First-principles data

[r2SCAN meta-GGA] Tm4Ni2InGe4 in C2/m, #12: single-crystal elastic constant C11 = 183 GPa, single-crystal elastic constant C12 = 68.8 GPa, single-crystal elastic constant C13 = 43.8 GPa, single-crystal elastic constant C22 = 181 GPa, single-crystal elastic constant C23 = 66.6 GPa, single-crystal elastic constant C33 = 190 GPa
[r2SCAN meta-GGA] YBiV2O8 in I-4m2: single-crystal elastic constant C11 = 230 GPa, single-crystal elastic constant C12 = 45.2 GPa, single-crystal elastic constant C13 = 90.0 GPa, single-crystal elastic constant C33 = 305 GPa, single-crystal elastic constant C44 = 42.4 GPa, single-crystal elastic constant C66 = 13.1 GPa
[r2SCAN meta-GGA] HfNbAl6 in P4/mmm, #123: single-crystal elastic constant C11 = 237 GPa, single-crystal elastic constant C12 = 96.5 GPa, single-crystal elastic constant C13 = 49.5 GPa, single-crystal elastic constant C33 = 259 GPa, single-crystal elastic constant C44 = 111 GPa, single-crystal elastic constant C66 = 146 GPa
[r²SCAN+rVV10] C10H8N2S in P-1, #2: single-crystal elastic constant C11 = 19.7 GPa, single-crystal elastic constant C12 = 8.9 GPa, single-crystal elastic constant C13 = 6.1 GPa, single-crystal elastic constant C22 = 16.5 GPa, single-crystal elastic constant C23 = 8.9 GPa, single-crystal elastic constant C33 = 35.1 GPa
[r2SCAN meta-GGA] Zr9Zn4O3 in P6_3/mmc, #194: single-crystal elastic constant C11 = 224 GPa, single-crystal elastic constant C13 = 80.1 GPa, single-crystal elastic constant C33 = 258 GPa, single-crystal elastic constant C44 = 64.5 GPa
[r2SCAN meta-GGA] HfZr2C2 in C2/c, #15: single-crystal elastic constant C11 = 366 GPa, single-crystal elastic constant C12 = 75.7 GPa, single-crystal elastic constant C13 = 104 GPa, single-crystal elastic constant C22 = 300 GPa, single-crystal elastic constant C23 = 79.3 GPa, single-crystal elastic constant C33 = 360 GPa
[r2SCAN meta-GGA] PbCu2(TeO3)2Cl2 in P2_1, #4: single-crystal elastic constant C46 = 0.4 GPa
[r2SCAN meta-GGA] Rh3Sn in P6_3/mmc, #194: single-crystal elastic constant C11 = 351 GPa, single-crystal elastic constant C12 = 164 GPa, single-crystal elastic constant C13 = 144 GPa, single-crystal elastic constant C33 = 408 GPa, single-crystal elastic constant C44 = 57.6 GPa
[r²SCAN+rVV10 and r²SCAN] GeO2N in Pm: single-crystal elastic constant C11 = 36.9 GPa, single-crystal elastic constant C12 = 4.0 GPa, single-crystal elastic constant C13 = 9.3 GPa, single-crystal elastic constant C22 = 237 GPa, single-crystal elastic constant C23 = 7.3 GPa, single-crystal elastic constant C33 = 16.5 GPa
[r2SCAN meta-GGA] Zr4Ni3Pd in Pmm2: single-crystal elastic constant C11 = 188 GPa, single-crystal elastic constant C12 = 132 GPa, single-crystal elastic constant C13 = 104 GPa, single-crystal elastic constant C22 = 212 GPa, single-crystal elastic constant C23 = 124 GPa, single-crystal elastic constant C33 = 211 GPa
[r2SCAN meta-GGA] Fe3NiSb4 in P2/m, #10: single-crystal elastic constant C46 = 3.7 GPa
[r²SCAN+U] BaCaCo2F8 in P-1: single-crystal elastic constant C24 = -4.6 GPa, single-crystal elastic constant C25 = 1.9 GPa, single-crystal elastic constant C26 = -7.7 GPa, single-crystal elastic constant C34 = -0.6 GPa, single-crystal elastic constant C35 = -3.6 GPa, single-crystal elastic constant C36 = -4.8 GPa
[r²SCAN+rVV10] La2Y3ScTe6 in C2/m: single-crystal elastic constant C46 = -14.2 GPa
[r2SCAN meta-GGA] WMnB in Pnma, #62: single-crystal elastic constant C11 = 564 GPa, single-crystal elastic constant C12 = 241 GPa, single-crystal elastic constant C13 = 143 GPa, single-crystal elastic constant C22 = 489 GPa, single-crystal elastic constant C23 = 186 GPa, single-crystal elastic constant C33 = 574 GPa
[r2SCAN meta-GGA] Hf2Ni3Pt3 in Pmmm: single-crystal elastic constant C44 = 115 GPa, single-crystal elastic constant C55 = 123 GPa, single-crystal elastic constant C66 = 134 GPa
[r²SCAN+U] NiCo3F8 in P1, #1: single-crystal elastic constant C24 = 1.6 GPa, single-crystal elastic constant C25 = 0.7 GPa, single-crystal elastic constant C26 = -0.3 GPa, single-crystal elastic constant C34 = 6.9 GPa, single-crystal elastic constant C35 = 1.4 GPa, single-crystal elastic constant C36 = -0.1 GPa
[r2SCAN meta-GGA] SrIn2SnO6 in R-3, #148: single-crystal elastic constant C11 = 240 GPa, single-crystal elastic constant C12 = 90.1 GPa, single-crystal elastic constant C13 = 40.3 GPa, single-crystal elastic constant C33 = 120 GPa, single-crystal elastic constant C44 = 30.9 GPa, single-crystal elastic constant C14 = 1.1 GPa
[r2SCAN meta-GGA] BiCu2O4 in I4_1/a, #88: single-crystal elastic constant C16 = 21.1 GPa
[r2SCAN meta-GGA] TiMn2B4 in Immm, #71: single-crystal elastic constant C11 = 586 GPa, single-crystal elastic constant C12 = 121 GPa, single-crystal elastic constant C13 = 83.3 GPa, single-crystal elastic constant C22 = 420 GPa, single-crystal elastic constant C23 = 99.5 GPa, single-crystal elastic constant C33 = 559 GPa
[r²SCAN+U+rVV10] CsMo3Br3Cl4 in P-31c, #163: single-crystal elastic constant C11 = 25.8 GPa, single-crystal elastic constant C12 = 10.1 GPa, single-crystal elastic constant C13 = 10.5 GPa, single-crystal elastic constant C33 = 20.0 GPa, single-crystal elastic constant C44 = 8.3 GPa, single-crystal elastic constant C15 = 4.4 GPa
[r2SCAN meta-GGA] Ti5Ru6Sb in Immm, #71: single-crystal elastic constant C44 = 112 GPa, single-crystal elastic constant C55 = 144 GPa, single-crystal elastic constant C66 = 112 GPa
[r²SCAN+rVV10] C16H20CuN4O6 in P-1, #2: single-crystal elastic constant C45 = -9.5 GPa, single-crystal elastic constant C46 = -3.3 GPa, single-crystal elastic constant C56 = 3.8 GPa
[r2SCAN meta-GGA] Li2US3 in C2/m, #12: single-crystal elastic constant C11 = 83.5 GPa, single-crystal elastic constant C12 = 31.3 GPa, single-crystal elastic constant C13 = 20.1 GPa, single-crystal elastic constant C22 = 85.0 GPa, single-crystal elastic constant C23 = 21.3 GPa, single-crystal elastic constant C33 = 70.4 GPa
[r2SCAN meta-GGA] Ba5Pd2Sb in I4/mcm, #140: single-crystal elastic constant C11 = 42.0 GPa, single-crystal elastic constant C12 = 21.1 GPa, single-crystal elastic constant C13 = 17.3 GPa, single-crystal elastic constant C33 = 34.0 GPa, single-crystal elastic constant C44 = 10.9 GPa, single-crystal elastic constant C66 = 8.7 GPa
[r2SCAN meta-GGA] Ca2GaGe in P21/m: single-crystal elastic constant C11 = 89.9 GPa, single-crystal elastic constant C12 = 22.1 GPa, single-crystal elastic constant C13 = 26.1 GPa, single-crystal elastic constant C22 = 111 GPa, single-crystal elastic constant C23 = 22.3 GPa, single-crystal elastic constant C33 = 84.1 GPa
[r2SCAN meta-GGA] PbB4O7 in Pmn2_1, #31: single-crystal elastic constant C11 = 301 GPa, single-crystal elastic constant C12 = 81.4 GPa, single-crystal elastic constant C13 = 68.8 GPa, single-crystal elastic constant C22 = 342 GPa, single-crystal elastic constant C23 = 62.3 GPa, single-crystal elastic constant C33 = 365 GPa
[r2SCAN meta-GGA] KBaB5O9 in P2_1/c, #14: single-crystal elastic constant C46 = 1.7 GPa
[r2SCAN meta-GGA] NaBa4CuO4(CO3)2 in I-42m, #121: single-crystal elastic constant C11 = 146 GPa, single-crystal elastic constant C12 = 49.4 GPa, single-crystal elastic constant C13 = 40.0 GPa, single-crystal elastic constant C33 = 139 GPa, single-crystal elastic constant C44 = 20.0 GPa, single-crystal elastic constant C66 = 52.1 GPa
[r²SCAN+rVV10] As16Te3 in R-3m, #166: single-crystal elastic constant C11 = 125 GPa, single-crystal elastic constant C12 = 37.7 GPa, single-crystal elastic constant C13 = 27.1 GPa, single-crystal elastic constant C33 = 32.0 GPa, single-crystal elastic constant C44 = 22.6 GPa, single-crystal elastic constant C14 = 14.8 GPa
[r2SCAN meta-GGA] La2Pd2Al3 in C2/m, #12: single-crystal elastic constant C11 = 110 GPa, single-crystal elastic constant C12 = 68.3 GPa, single-crystal elastic constant C13 = 55.1 GPa, single-crystal elastic constant C22 = 145 GPa, single-crystal elastic constant C23 = 62.9 GPa, single-crystal elastic constant C33 = 132 GPa
[r2SCAN meta-GGA] Mg3Ag3Au2 in Pmmm, #47: single-crystal elastic constant C11 = 139 GPa, single-crystal elastic constant C12 = 42.9 GPa, single-crystal elastic constant C13 = 89.0 GPa, single-crystal elastic constant C22 = 136 GPa, single-crystal elastic constant C23 = 85.6 GPa, single-crystal elastic constant C33 = 93.4 GPa
[r2SCAN meta-GGA] NbAs2 in C2/m, #12: single-crystal elastic constant C46 = 16.7 GPa